Simulation summary

Crystal & Space group & Case & Functional & Remark & Result \\
\hline
Al$_3$BN$_4$ & Cm & holes in the valence band & r2SCAN+SOC & - & Seebeck coefficient at 600 K and a carrier concentration of 1e+18 cm⁻³ 741 uV/K; Seebeck coefficient at 600 K and a carrier concentration of 1e+19 cm⁻³ 543 uV/K; Seebeck coefficient at 600 K and a carrier concentration of 1e+20 cm⁻³ 349 uV/K; Seebeck coefficient at 600 K and a carrier concentration of 1e+21 cm⁻³ 179 uV/K \\
Pt$_5$AlP & P4/mmm & electron carriers & r2SCAN+SOC & The undoped crystal's own electrons and holes change the coefficient by 10 μV/K or more up to 10²¹ per cm³ at 300 K, up to 10²¹ at 600 K and up to 10²¹ at 900 K, and the second set's often at heavier doping and lower temperature too. Those values hang on the overlap, and on giving electrons and holes the same relaxation time. r2SCAN can close a real gap. HSE06 gives these bands no gap & Seebeck coefficient at 600 K and a carrier concentration of 1e+18 cm⁻³ -3 uV/K; Seebeck coefficient at 600 K and a carrier concentration of 1e+19 cm⁻³ -3 uV/K; Seebeck coefficient at 600 K and a carrier concentration of 1e+20 cm⁻³ -4 uV/K; Seebeck coefficient at 600 K and a carrier concentration of 1e+21 cm⁻³ -12 uV/K \\
rutile PtO2 & P42/mnm & electrons & r2SCAN+SOC & The undoped crystal's own electrons and holes change the coefficient by 10 μV/K or more up to 10²¹ per cm³ at 300 K, up to 10²¹ at 600 K and up to 10²¹ at 900 K, and the second set's often at heavier doping and lower temperature too. Those values hang on the overlap, and on giving electrons and holes the same relaxation time. r2SCAN can close a real gap. HSE06 gives these bands a gap of 0.74 eV & Seebeck coefficient at 600 K and a carrier concentration of 1e+18 cm⁻³ -45 uV/K; Seebeck coefficient at 600 K and a carrier concentration of 1e+19 cm⁻³ -45 uV/K; Seebeck coefficient at 600 K and a carrier concentration of 1e+20 cm⁻³ -48 uV/K; Seebeck coefficient at 600 K and a carrier concentration of 1e+21 cm⁻³ -66 uV/K \\
HoMgIn & P-62m & electron carriers & r2SCAN+SOC & The undoped crystal's own electrons and holes change the coefficient by 10 μV/K or more up to 10²¹ per cm³ at 300 K, up to 10²¹ at 600 K and up to 10²¹ at 900 K, and the second set's often at heavier doping and lower temperature too. Those values hang on the overlap, and on giving electrons and holes the same relaxation time. r2SCAN can close a real gap. In the DFT code and without spin-orbit coupling, HSE06 gives these bands no gap & Seebeck coefficient at 600 K and a carrier concentration of 1e+18 cm⁻³ -26 uV/K; Seebeck coefficient at 600 K and a carrier concentration of 1e+19 cm⁻³ -26 uV/K; Seebeck coefficient at 600 K and a carrier concentration of 1e+20 cm⁻³ -27 uV/K; Seebeck coefficient at 600 K and a carrier concentration of 1e+21 cm⁻³ -30 uV/K \\
Bi$_{10}$Mo$_3$O$_{24}$ & C2 & electron carriers & HSE06+SOC & - & Seebeck coefficient at 600 K and a carrier concentration of 1e+18 cm⁻³ -704 uV/K; Seebeck coefficient at 600 K and a carrier concentration of 1e+19 cm⁻³ -505 uV/K; Seebeck coefficient at 600 K and a carrier concentration of 1e+20 cm⁻³ -308 uV/K; Seebeck coefficient at 600 K and a carrier concentration of 1e+21 cm⁻³ -117 uV/K \\
SnNb3S6 & P6322 & holes & HSE06+SOC & - & Seebeck coefficient at 600 K and a carrier concentration of 1e+18 cm⁻³ 23 uV/K; Seebeck coefficient at 600 K and a carrier concentration of 1e+19 cm⁻³ 23 uV/K; Seebeck coefficient at 600 K and a carrier concentration of 1e+20 cm⁻³ 22 uV/K; Seebeck coefficient at 600 K and a carrier concentration of 1e+21 cm⁻³ 18 uV/K \\
Sr$_3$ZnSb$_2$O$_9$ & P-3m1 & holes in the valence band & HSE06+SOC & - & Seebeck coefficient at 600 K and a carrier concentration of 1e+18 cm⁻³ 813 uV/K; Seebeck coefficient at 600 K and a carrier concentration of 1e+19 cm⁻³ 615 uV/K; Seebeck coefficient at 600 K and a carrier concentration of 1e+20 cm⁻³ 417 uV/K; Seebeck coefficient at 600 K and a carrier concentration of 1e+21 cm⁻³ 220 uV/K \\
AlGeTe3 & P-31m & holes & HSE06+SOC & - & Seebeck coefficient at 600 K and a carrier concentration of 1e+18 cm⁻³ 570 uV/K; Seebeck coefficient at 600 K and a carrier concentration of 1e+19 cm⁻³ 376 uV/K; Seebeck coefficient at 600 K and a carrier concentration of 1e+20 cm⁻³ 213 uV/K; Seebeck coefficient at 600 K and a carrier concentration of 1e+21 cm⁻³ 117 uV/K \\
delta′-niobium mononitride & P6$_3$/mmc & holes in the valence band & HSE06+SOC & - & Seebeck coefficient at 600 K and a carrier concentration of 1e+18 cm⁻³ 14 uV/K; Seebeck coefficient at 600 K and a carrier concentration of 1e+19 cm⁻³ 14 uV/K; Seebeck coefficient at 600 K and a carrier concentration of 1e+20 cm⁻³ 14 uV/K; Seebeck coefficient at 600 K and a carrier concentration of 1e+21 cm⁻³ 16 uV/K \\
CdSe & P63mc & electrons & r2SCAN+SOC & - & Seebeck coefficient at 600 K and a carrier concentration of 1e+18 cm⁻³ -295 uV/K; Seebeck coefficient at 600 K and a carrier concentration of 1e+19 cm⁻³ -126 uV/K \\
Zn$_2$SiS$_4$ & I-42m & holes in the valence band & r2SCAN+SOC & - & Seebeck coefficient at 600 K and a carrier concentration of 1e+18 cm⁻³ 712 uV/K; Seebeck coefficient at 600 K and a carrier concentration of 1e+19 cm⁻³ 514 uV/K; Seebeck coefficient at 600 K and a carrier concentration of 1e+20 cm⁻³ 324 uV/K; Seebeck coefficient at 600 K and a carrier concentration of 1e+21 cm⁻³ 166 uV/K \\
Ca11Al14O32 & C2 & holes & r2SCAN+SOC & The holes are so heavy that they may hop rather than move in bands, which the calculation assumes & Seebeck coefficient at 600 K and a carrier concentration of 1e+18 cm⁻³ 745 uV/K; Seebeck coefficient at 600 K and a carrier concentration of 1e+19 cm⁻³ 547 uV/K; Seebeck coefficient at 600 K and a carrier concentration of 1e+20 cm⁻³ 348 uV/K; Seebeck coefficient at 600 K and a carrier concentration of 1e+21 cm⁻³ 141 uV/K \\